Simulation summary

crystal; space group; system; theory; remark; calculated band gap [eV]
CoCdOS; No. 129; (100) surface, 11.2 Å film; HISS; doubtful: the run may have ended in a false, metastable or unconverged electronic or spin state; 0.00